Calculated properties

When the gadolinium tungsten oxide Gd₂W₂O₉ [P1̄, triclinic] (at 600 K) is calculated with r2SCAN, the cutoff frequency for 50% of the phonon heat transport in 100 nm grains is 50 cm^-1 and the cutoff frequency for 90% of the phonon heat transport in 100 nm grains is 378 cm^-1.
When the beryllium manganese telluride BeMnTe₂ [I4̄2d, tetragonal] is calculated with WC (remark: not the ground state), the total magnetic moment per atom is 1.25 Bohr magnetons per atom.
When Fe3Pt2Pd [Imma] (no spin) is calculated with PBEsol, the calculated electronic band gap is 0.00 eV.
When the cesium indium hydride Cs₂InH₅ [P4/mmm, tetragonal] (+2% uniaxial strain along [110], other dimensions held) is calculated with mTASK (remark: doubtful: the differences between the cells may be largely numerical noise or rounding), the calculated minimum direct energy gap is 5.014 eV.
When Nb₂O₅(100) deposited on trigonal SiO₂(101̄0) is calculated with r2SCAN+rVV10 with HSE06 band edges, the valence-band offset (Nb₂O₅ minus SiO₂) is 1.07 eV and the conduction-band offset (Nb₂O₅ minus SiO₂) is -2.68 eV.
When CsBr(110) on Ba₂CaWO₆(112) is calculated with r2SCAN+rVV10, the ideal work of separation (W_sep) is 0.693 J/m², the shortest nearest-neighbour distance across the interface is 3.11 angstrom and the interface dipole barrier is -0.891 eV.
We ran MACE-MPA-0 (machine-learned potential) on Fe₃Au₂ intermetallic [P4/mmm, tetragonal] and found that its formation enthalpy is 0.17 eV/atom.
When the 193Ir Mössbauer spectrum of ScRhIrAl [F-43m] is calculated with r2SCAN, the iridium isomer shift referenced to metallic iridium is 0.10 mm/s and the electric quadrupole splitting at the iridium nucleus is 0.00 mm/s.
When LiMnCu₆ intermetallic [Fm3̄m, cubic] is calculated with r2SCAN, the formation enthalpy is -0.01 eV/atom.
We ran r2SCAN on Ba₂Rh₃AgSn₄ intermetallic [P4̄m2, tetragonal] and found that its hyperbolic bandwidth is 0.00 eV and its ⟨ε_2^inter⟩ (800–2500 nm) is 34.
When Cu2HgSiSTe3 [Cm] is calculated with HSE06, the calculated electronic band gap is 0.92 eV.
We ran PBEsol+D3(BJ) on the (110) surface of Zn3S2Se [Cmc21] (7.6 Å film) and found that its surface IP is 6.09 eV.
We ran r2SCAN+rVV10 on C18H30F2O2P2 [P-1] and found that its hole effective mass along the c axis is 6.9 mₑ and its hole effective mass along a direction 13° from [110] is 33 mₑ.
We ran r2SCAN+U+rVV10 on CoMn3O8 [R-3m] (at 600 K) and found that its median speed of heat-carrying phonons along the highest-κ direction is 4.3 km s⁻¹ and its median phonon scattering time for heat-carrying modes in the direction of best heat conduction is 6.5 ps.
When Co₃Ni₃Rh₂ intermetallic [Pmmn, orthorhombic] is calculated with r2SCAN, the bare plasma frequency ω_pl is 4.67 eV, the Fermi velocity v_F (rms) is 3.77 ×10⁵ m/s, the ρλ is 11.5 ×10⁻¹⁶ Ω m², the lowest free-carrier plasma energy is 4.40 eV, the plasma frequency along the direction where it is highest is 4.99 eV and the product of bulk resistivity and mean free path (ρ_0λ) along the optimal axis is 9.84 ×10⁻¹⁶ Ω m².
When ordered RbSbS₀.₅TeSe₀.₅ [P1, triclinic] is calculated with r2SCAN+D3(BJ), the electron effective mass is 0.54 mₑ.
We ran r2SCAN+rVV10 on the platinum fluoride PtF₅ [P2₁/c, monoclinic] and found that its electronic DOS at the Fermi energy is 0.45 per eV per atom.
When Ti2VIr [P42/mmc] is calculated with r2SCAN, the electronic DOS at the Fermi energy is 0.77 per eV per atom.
When C₈Nb₃Si₅ [P3m1, trigonal] is calculated with r2SCAN, the V/N is 11.8 A^3/atom.
We ran r2SCAN on Ta4WRh [P4/mmm] and found that its Ta–Rh nearest-neighbor distance is 2.77 angstrom and its Ta–W nearest-neighbor distance is 2.78 angstrom.
We ran HSE06 on the silver gold scandium oxide AgAu₃Sc₄O₈ [P6₃/mmc, hexagonal] and found that its calculated electronic band gap is 3.03 eV.
When CaCrO3 [Pnma] is calculated with r2SCAN+U (remark: without LO-TO splitting), the highest-frequency Γ mode without LO–TO splitting is 791 cm^-1.
When the (0001) surface of TlFeMo2O8 [P-3m1] is calculated with r2SCAN, the specific surface energy is 0.19 J/m².
When Cl₆CsSbTl₂ [R3, rhombohedral] is calculated with HSE06, the calculated electronic band gap is 3.85 eV.
When the sodium iron oxide Na₃FeO₃ [Cc, monoclinic] is calculated with HSE06, the maximum magnitude of the atomic-sphere moment μ(Fe) is 3.73 Bohr magnetons and the maximum magnitude of the atomic-sphere moment μ(O) is 0.22 Bohr magnetons.
We ran r2SCAN+rVV10 with HSE06 band edges on a Mg antisite on the Na site in sodium magnesium telluride Na₁₄Mg₂Te₉ [P3̄, trigonal] (site 2c at 0 0 0.25, in the growth that favours it most) (remark: further charges may be stable) and found that its ΔE_f(q = +1) with the Fermi energy at the VBM is -1.78 eV and its ΔE_f(q = -1) with the Fermi energy at the VBM is 5.04 eV.
When GeInMn₂ [P4/mmm, tetragonal] is calculated with PBEsol, the density of states N(E) averaged over approximately E_F ± 0.2 eV is 0.601 states/eV per atom, the ⟨v_F⟩ is 3.187 10⁵ m/s, the spin polarization ratio near the Fermi energy is -16.54 %, the G_H is 63.96 GPa, the Hill Young's modulus E_H is 165.5 GPa and the single-crystal elastic constant C11 is 236.8 GPa.
When a free-standing 2D crystal of rhodium bromide RhBr₃ [C2/m, monoclinic] (4 layers) is calculated with HSE06+D3, the cleavage energy is 0.19 J/m².
When the sodium silver gallium chloride NaAgGaCl₅ [C2/c, monoclinic] is calculated with r2SCAN+rVV10, the m_e*[010] is 0.45 mₑ, the effective electron mass at 6° to the a* axis is 0.51 mₑ and the m_e* (6° from [001]) is 0.55 mₑ.
When A15 GaNb₃ is calculated with r2SCAN, the stiffness matrix element C11 is 271 GPa, the stiffness matrix element C12 is 122 GPa and the stiffness matrix element C44 is 24.5 GPa.
When a (100) film of Zr3Ga3Al (about 10 Å thick (on the ordered crystal's own axes), with Ge for the outermost Al) is calculated with r2SCAN, the density of states N(E) averaged over approximately E_F ± 0.2 eV is 0.386 states/eV per atom.
When tetragonal ZrO₂(100) deposited on Mg₂Ge(110) is calculated with r2SCAN+rVV10 with HSE06 band edges, the valence-band offset (ZrO₂ minus Mg₂Ge) is -4.61 eV and the conduction-band offset (ZrO₂ minus Mg₂Ge) is 0.66 eV.